Y6SbSe4 (Cmcm) by r2SCAN+rVV10 → net magnetization 0.00 μB/atom